rVV10 gives Mo2S3Te (space group Pm) a conventional cell volume of 124.0 Å³, a number of atoms in the cell of 6 and a volume per atom of 20.66 Å³.